compound & symmetry & method & E_above_hull [meV atom⁻¹] & cohesion energy [eV per atom] & DOS at the Fermi level [per eV per atom] & γ$_{band}$ [mJ/(mol K²)] & ρ [g/cm3] & SOC-corrected formation energy [eV per atom] \\
\hline
Ba$_2$AlIr$_3$O$_{12}$ & R$\bar{3}$m & r²SCAN & 77 & 5.16 & 0.11 & 4.5 & 7.24 & -1.666 \\